| Crystal | Space group | Case | Theory | B0 [GPa] |
|---|---|---|---|---|
| zircon-type scandium orthoarsenate | - | - | PET-OMAD-S (machine-learned potential) | 148 |
| fluorite-type AuGa₂ | - | - | DFT (PBEsol) | 89 |
| Li₂RaEuH₆ | P4/mmm, no. 123 | - | DFT (r2SCAN) | 41 |
| Cs₄Cl₃F | Pm3̄m, no. 221 | - | DFT (PBEsol) | 16 |
| SnB₆O₄N₄ | P1, no. 1 | - | DFT (r2SCAN) | 66 |
| cobalt distannide | I4/mcm, no. 140 | - | DFT (r2SCAN) | 116 |
| In₂SbAs | P4̄m2, no. 115 | - | DFT (PBEsol) | 48 |
| Al₂PSb | P4̄m2, no. 115 | +0.75% uniaxial strain parallel to [001] | DFT (PBEsol) | 67 |
| half-Heusler TaFeSb | F4̄3m, no. 216 | - | DFT (PBEsol) | 193 |
| Cd₂SeTe | R3m, no. 160 | - | PET-OMAD-S (machine-learned potential) | 44 |
| BeZnSe₂ | R3m, no. 160 | (0001) biaxial strain, ε = +0.5% | DFT (PBEsol) | 69 |
| Mg₂SiGeO₆ | R3, no. 146 | - | SevenNet-0 (machine-learned potential) | 176 |
| B₂NP | Amm2, no. 38 | - | DFT (LDA) | 170 |
| V3Rh | Pm-3n | - | DFT (PBEsol) | 237 |
| In₂PAs | R3̄m, no. 166 | - | GFN1-xTB (tight binding) | 96 |
| rubidium nickel trichloride | P6₃/mmc, no. 194 | - | r²SCAN+rVV10 | 24 |